Simulation summary

When orthorhombic potassium sodium manganese sulfide KNaMnS3 [Cmcm] is calculated with r²SCAN+rVV10, the hull distance is 112 meV atom⁻¹, the cohesive energy is 3.49 eV/atom, the density of states at the Fermi level is 0.16 per eV per atom, the bare electronic specific heat coefficient γ is 2.34 mJ/(mol K²) and the ρ_calc is 2.45 g/cc. We ran r²SCAN on rhombohedral barium zinc iridium oxide Ba4ZnIr3O12 [R-3m] and found that its hull distance is 2 meV atom⁻¹, its cohesive energy is 5.17 eV/atom, its density of states at the Fermi level is 0.51 per eV per atom, its bare electronic specific heat coefficient γ is 24.2 mJ/(mol K²), its ρ_calc is 8.26 g/cc and its SOC-corrected formation energy is -1.927 eV/atom. When non-crystalline Hf25Ti8.3O66.7 is calculated with r²SCAN+rVV10 (remark: a learned potential made the glass), the lattice vibrational entropy at room temperature is 2.35 k_B per atom and the E_ZPE is 69.5 meV atom⁻¹. When tetragonal Ti4NbIn3 intermetallic [I4/mmm] is calculated with r²SCAN, the hull distance is 6 meV atom⁻¹, the cohesive energy is 4.28 eV/atom, the density of states at the Fermi level is 0.48 per eV per atom, the bare electronic specific heat coefficient γ is 9.04 mJ/(mol K²) and the ρ_calc is 7.08 g/cc. When tetragonal Mg4RhPd intermetallic [P4/mmm] is calculated with r²SCAN, the hull distance is 8 meV atom⁻¹, the cohesive energy is 3.20 eV/atom, the density of states at the Fermi level is 0.32 per eV per atom, the bare electronic specific heat coefficient γ is 4.50 mJ/(mol K²) and the ρ_calc is 4.89 g/cc. We ran r²SCAN on orthorhombic magnesium iridium silicide Mg2Ir2Si [Immm] and found that its hull distance is 12 meV atom⁻¹, its cohesive energy is 5.09 eV/atom, its density of states at the Fermi level is 0.37 per eV per atom, its bare electronic specific heat coefficient γ is 4.35 mJ/(mol K²), its ρ_calc is 9.25 g/cc and its SOC-corrected formation energy is -0.609 eV/atom. We ran PBEsol+DMFT on trigonal strontium iron selenide SrFe2Se6 [P-31m] (at 1 GPa) (remark: doubtful: the cells may differ in a second way, such as a distortion that only some of them made, so their differences needn't come from the stated change) and found that its coefficient of the T-linear term in the electronic heat capacity is 57.420 mJ/(mol K²). We ran r²SCAN on triclinic K3ReO2(CN)4 [P-1] and found that its isochoric molar heat capacity at 50 K is 84 J/(mol K), its isochoric molar heat capacity at 100 K is 158 J/(mol K), its isochoric molar heat capacity at 200 K is 235 J/(mol K), its isochoric molar heat capacity at 298 K is 269 J/(mol K), its isochoric molar heat capacity at 600 K is 307 J/(mol K) and its isochoric molar heat capacity at 1000 K is 326 J/(mol K).